Simulation summary

1. Au2BaO4 in I41/a, #88: r²SCAN+rVV10 unit cell volume 423.1 Å³, number of formula units Z 4, volume per atom 15.11 Å³
2. ilmenite-type SnTiO3: HSE06+D3 volume of the unit cell (hexagonal axes) 438.0 Å³, number of formula units Z 6, volume per atom 14.60 Å³
3. CuSrBaSi2O7 in P21, #4: r²SCAN0 unit cell volume 344.4 Å³, number of atoms in the cell 24, volume per atom 14.35 Å³
4. Co3Ti in P63/mmc, #194: EAM (force field) cell volume (16 atoms) 201.5 Å³
5. Zn3SnMg3O7 in R3m, #160: r2SCAN meta-GGA unit-cell volume (hexagonal axes, Z = 3) 527.0 Å³
6. CH4LaNaO7P2 in P21/c: r²SCAN+rVV10 unit cell volume 686.7 Å³, number of atoms in the cell 64, volume per atom 10.73 Å³
7. Ni2Sr2GeP in Pnma, #62: r²SCAN+rVV10 unit cell volume 499.2 Å³, number of atoms in the cell 24
8. GaRhRuSc in F-43m, #216: MS0 unit cell volume 237.1 Å³, number of atoms in the cell 16
9. FeUSi in Pnma, #62: r2SCAN meta-GGA unit cell volume (Z = 4) 198.6 Å³
10. GaCuSc2 in Fm-3m, #225: DFT (PBEsol) volume of the unit cell (16 atoms) 279.2 Å³, volume per atom 17.45 Å³
11. Gd5Rb17O16 in P21/m, #11: r2SCAN meta-GGA volume of the conventional unit cell 1868 Å³, number of atoms in the cell 76
12. NaBe2F5 in C2: r2SCAN meta-GGA conventional cell volume (16 atoms) 195.5 Å³, volume per atom 12.22 Å³
13. Ni6Ta7 in R-3m, #166: EAM (force field) unit cell volume (hexagonal axes) 555.5 Å³, number of formula units Z 3
14. Ni2YGe3 in I4/mmm, #139: r2SCAN meta-GGA conventional cell volume 392.2 Å³, number of formula units Z 4
15. NaLiSeO4 in F-43m: DFT (PBEsol) volume of the unit cell (28 atoms) 518.4 Å³, volume per atom 18.51 Å³
16. TiMo2Si6 in C222: PW91 cell volume (18 atoms) 248.8 Å³, volume per atom 13.82 Å³
17. GaZn2PtSr in Imm2, #44: OFR2 unit cell volume 196.6 Å³, number of formula units Z 2
18. InMn5Nd in C2/m, #12: DFT (PBE) unit cell volume 462.0 Å³, number of formula units Z 4
19. Ga3InCu2Te8 in F222, #22: MACE-MPA-0 (machine-learned potential) cell volume V (56 atoms) 1751 Å³
20. spinel-type K2HgC4N4: r²SCAN+D3 unit-cell volume (Z = 8) 2069 Å³
21. C40 CrSi2: WC unit cell volume 105.3 Å³, number of atoms in the cell 9
22. Cr2S3 in R-3, #148: MACE-MPA-0 (machine-learned potential) conventional cell volume (hexagonal axes) 540.8 Å³, number of atoms in the cell 30
23. Ba2Li4As3P in Amm2, #38: HSE06 hybrid DFT cell volume V 425.5 Å³, number of formula units Z 2, volume per atom 21.27 Å³
24. Al2GaCuSc3Ge2 in Amm2, #38: PET-OMat-S (machine-learned potential) volume of the conventional unit cell 313.7 Å³, number of atoms in the cell 18
25. CsSbSTe in R3m, #160: DFT (PBEsol) unit-cell volume (hexagonal axes, 12 atoms) 394.5 Å³
26. Bi2Pt6P in I4/mmm, #139: DFT (PBE) unit cell volume (Z = 2) 333.7 Å³
27. AgCo2Li3O6 in C2/m, #12: SevenNet-0 (machine-learned potential) volume of the unit cell (Z = 2) 233.6 Å³
28. AlGaInP3 in C2221, #20: PET-OMAD-S+D3(BJ) (machine-learned potential) conventional cell volume 510.0 Å³, number of atoms in the cell 24
29. NbHf4C2N3 in Cm, #8: DFT (PBEsol) unit cell volume 231.0 Å³, number of atoms in the cell 20
30. GeSiO4 in I-4, #82: WC unit cell volume 175.2 Å³, number of formula units Z 2
31. Sn2Y3Mg in P4/mmm, #123: DFT (PBEsol) volume of the conventional unit cell (6 atoms) 155.1 Å³
32. Au2Ca2AsP in P3m1, #156: r2SCAN meta-GGA (remark: doubtful) volume of the unit cell 129.6 Å³, number of formula units Z 1, volume per atom 21.60 Å³